monoclinic Ca₂HgBr₆ (calcium mercury bromide) in No. 12 was studied in rev-vdW-DF2, where its unit-cell volume equals 567.0 Å³ and its number of atoms in the cell equals 18. Within DFT (PBEsol), tetragonal Ru₂Rh₄In₅Ga intermetallic in No. 107 is found to have a unit-cell volume of 377.6 Å³ and a number of atoms in the cell of 24. BaSiF6 in R-3m was studied in DFT (PBEsol), where its unit-cell volume (hexagonal axes) equals 311.1 Å³ and its number of formula units Z equals 3. Within r2SCAN meta-GGA, tetragonal SrRh₂InSi (strontium rhodium indium silicide) in No. 129 is found to have a unit-cell volume (10 atoms) of 194.1 Å³. Within DFT (PBE), orthorhombic HfNb₂TaSi₄ (hafnium niobium tantalum silicide) in No. 25 is found to have a unit-cell volume of 131.2 Å³ and a number of formula units Z of 1. AlMo7 in P4/mmm was studied in PET-OMat-S (machine-learned potential), where its unit-cell volume equals 125.2 Å³ and its number of formula units Z equals 1. Within PET-OMat-S (machine-learned potential), trigonal InGa₄AlAs₆ (indium gallium aluminum arsenide) in No. 156 is found to have a unit-cell volume (Z = 1) of 296.6 Å³. trigonal ordered CdSe₀.₅Te₀.₅ in No. 156 was studied in r2SCAN meta-GGA, where its unit-cell volume equals 384.0 Å³, its number of atoms in the cell equals 12 and its volume per atom equals 32.00 Å³.